DFT results

r²SCAN gives hexagonal AgMgBa (P-62m) (remark: metallic, and in good metals electrons carry most of the heat) a B/G of 3.55, a v$_{l}$ of 2.80 km/s, a transverse wave speed c$_{T}$ of 1.27 km/s, a mean acoustic wave velocity of 1.43 km/s, a Debye temperature of 135 K and a theoretical minimum κ$_{L}$ of 0.30 W/(m·K). r2SCAN with HSE06 band edges gives a N substitutional on S in orthorhombic Zn$_{2}$MgS$_{3}$ (Imm2) (2b site (0, 0.5, 0.23), under growth conditions most favorable to the defect) a defect formation energy of the 0 charge state for E$_{F}$ at the valence band edge of 2.49 eV and a defect formation energy of the -1 charge state for E$_{F}$ at the valence band edge of 3.40 eV. HSE gives rhombohedral AcMoB$_{2}$O$_{6}$ (R-3) a largest magnitude of the magnetisation integrated over one Mo-centred atomic sphere of 1.79 μ_B. r2SCAN+rVV10 gives trigonal BaRb$_{2}$O$_{2}$ (P-3m1) a volume of 24.2 Å3/atom. r2SCAN+U gives Ag3MnCl6 (P21/c) a NN Mn–Cl separation of 2.47 Å and a NN Ag–Cl separation of 2.50 Å. r2SCAN+rVV10 gives hexagonal LiClO$_{4}$·3H$_{2}$O (P6$_{3}$mc) a net magnetization of 0.00 Bohr magnetons per atom. r2SCAN+rVV10 predicts that tetragonal AgRuBa$_{2}$N (P4/mmm) has a mean Bader charge on barium atoms of 1.21 e, a mean Bader charge on ruthenium atoms of -0.22 e, a mean Bader charge on silver atoms of -0.85 e and a mean Bader charge on nitrogen atoms of -1.36 e. PET-OMAD-S+D3(BJ) (machine-learned potential) predicts that orthorhombic SrO$_{4}$Br$_{2}$ (Ccce) (cell parameters taken from SrO$_{4}$Cl$_{2}$) (remark: without LO-TO splitting) has an ω$_{max}$(Γ) of 756 cm⁻¹. r²SCAN gives tetragonal Pd$_{9}$YLa$_{2}$ (P4/mmm) a ΔE$_{f}$ of -0.84 eV atom⁻¹. r²SCAN predicts that monoclinic ordered AgTe$_{0.5}$S$_{1.5}$ (Cc) has a NN Te–S separation of 2.36 Å and a NN Ag–S separation of 2.51 Å. r2SCAN+rVV10 gives orthorhombic CdRb$_{2}$Cl$_{3}$F (Immm) a rubidium electric field gradient (V$_{zz}$) of 0.76 ×10²¹ V/m², a (V$_{xx}$ − V$_{yy}$)/V$_{zz}$ at the Rb site of 0.85, a Rb quadrupolar coupling constant C$_{Q}$ (absolute value) of 2.47 MHz, a highest Rb NQR frequency of 1.37 MHz, a cadmium electric field gradient (V$_{zz}$) of -4.54 ×10²¹ V/m² and a (V$_{xx}$ − V$_{yy}$)/V$_{zz}$ at the Cd site of 0.53. r²SCAN gives Cd2(PO4)(OH) (P-1) an electron m* at 22° relative to the c axis of 0.46 m_0 and a conduction-band effective mass normal to that direction of 0.41 m_0. r2SCAN+rVV10 shifted to the HSE06 gap gives monoclinic SnBa$_{2}$Se$_{2}$S$_{2}$ (P2$_{1}$/m) a static refractive index n(0) of 2.30, an electronic part of the relative permittivity (ε$_{el}$) of 5.30, a RI at 589 nm of 2.44, a double refraction at long wavelengths of 0.127, a Δn at 589 nm of 0.143 and a photon energy at which the direct absorption coefficient reaches 1 μm⁻¹ of 2.70 eV. r2SCAN+rVV10 predicts that Ba5PtAs2O (Cmc21) has a modulus of rigidity (G) of 15.3 GPa, an elastic modulus (E) of 39.7 GPa, a Poisson's ratio σ of 0.30, a D$_{calc}$ of 6.01 g/cc, an inverse volume compressibility of 29.7 GPa and an A^U of 1.5. r²SCAN predicts that monoclinic RuGa$_{5}$O$_{4}$ (P2$_{1}$/m) has a ΔE$_{f}$ of -1.44 eV atom⁻¹. GGA-PBEsol gives rhombohedral BiCs$_{6}$SbS$_{6}$ (R3m) a VRH shear modulus G of 3.96 GPa, a Young's modulus E in the Hill approximation of 10.68 GPa, an elastic tensor component C$_{11}$ of 15.22 GPa, an elastic tensor component C$_{12}$ of 4.81 GPa and an elastic tensor component C$_{13}$ of 12.91 GPa. r²SCAN predicts that MnFe3P2 (Pmc21) has a magnetization of 1.22 T and a spin polarization at E$_{F}$ of -73 %. r2SCAN+rVV10 predicts that monoclinic ordered Mg$_{0.5}$Zn$_{0.5}$Se (Cm) has a volume of 24.2 Å3/atom. r2SCAN+U gives monoclinic Pu$_{2}$AcRb$_{3}$O$_{9}$ (C2) an energy above hull (E$_{hull}$) of 56 meV atom⁻¹ and a D$_{calc}$ of 7.07 g/cc. r2SCAN+U gives tetragonal Cr$_{8}$Fe$_{3}$MgO$_{16}$ (P-4m2) (T/K = 300) a median phonon mean free path for heat conduction of 160 nm, a median speed of heat-carrying phonons of 3.9 km/s and a median relaxation time of heat-carrying phonons of 40 ps. r2SCAN+rVV10 predicts that trigonal Al$_{3}$H$_{7}$S (P3m1) has a S quadrupolar coupling constant C$_{Q}$ (absolute value) of 3.71 MHz and a highest S NQR frequency of 1.86 MHz. TPSS gives rhombohedral V$_{2}$Mo$_{2}$C$_{3}$ (R3m) (at a pressure of 16 GPa) an average DOS within approximately ±0.2 eV of the Fermi level of 0.563 states/eV per atom. r²SCAN gives tetragonal Zn$_{3}$AgLa$_{4}$ (P4/mmm) an intraband plasma frequency of 3.59 eV, an rms electron group velocity at E$_{F}$ of 3.97 ×10⁵ m/s, a resistivity–mean free path product (ρλ) of 18.1 ×10⁻¹⁶ Ω m², a lowest plasma frequency ω$_{p}$ of 2.45 eV, a largest principal value of ω$_{p}$ of 4.04 eV and a resistivity × MFP along the best axis of 15.0 ×10⁻¹⁶ Ω m². HSE gives orthorhombic SnMnLiS$_{4}$ (Imma) a theoretical direct gap E$_{g}$^dir of 1.14 eV and a theoretical E$_{g}$^SOC of 1.00 eV. r²SCAN gives rhombohedral Pd$_{4}$Mg$_{2}$ScCa (R-3m) an ε$_{1}$ at 633 nm of -5.4 and an imaginary part of the dielectric constant at a wavelength of 633 nm of 7.5. HSE predicts that K2GeSnBi2 (P3m1) has a ΔE$_{f}$ of -0.24 eV atom⁻¹. r²SCAN predicts that K2Mg(CO3)2 (R-3m) has a square root of the per-axis mean-square displacement (MSD) of K at 0 K of 0.057 Å, a square root of the per-axis mean-square displacement (MSD) of Mg at 0 K of 0.053 Å, a square root of the per-axis mean-square displacement (MSD) of C at 0 K of 0.052 Å and a square root of the per-axis mean-square displacement (MSD) of O at 0 K of 0.064 Å. r²SCAN predicts that KLi2Sb (Fm-3m) has a volume of 23.4 Å3/atom. HSE predicts that a Cl substitutional on O in non-crystalline La–Hf–O (18.2 at.% La, 18.2 at.% Hf and 63.6 at.% O) (site-averaged) (remark: this method missed its lab check; a learned potential made the glass; only 1 of 6 sites gave a value) has an ε$_{vert}$(0→-1) − E$_{VBM}$ of 5.03 eV, an energy separation from the vertical 0 → -1 level up to the conduction band edge of 0.31 eV, an ε$_{vert}$(-1→0) − E$_{VBM}$ of 3.53 eV and an energy separation from the vertical -1 → 0 level up to the conduction band edge of 1.88 eV. r2SCAN+U predicts that monoclinic Fe$_{2}$BaNaF$_{9}$ (P2$_{1}$/c) has a C46 of 2.5 GPa. r²SCAN predicts that orthorhombic GaY$_{3}$ (Immm) has an unscreened Drude ħω_p of 3.09 eV, a minimum principal-axis bare plasma energy ħω_p,min of 2.64 eV, a lowest plasmon energy of 12.95 eV, a solar absorptance of an opaque sample of 44 %, a luminous transmittance of a 10 nm thick film of 24 % and a bandwidth of hyperbolic dispersion of 0.00 eV. r2SCAN and r2SCAN+rVV10 predicts that orthorhombic PdCs$_{2}$Sb$_{2}$ (Cmcm) has a highest polar LO phonon frequency of 228 cm⁻¹.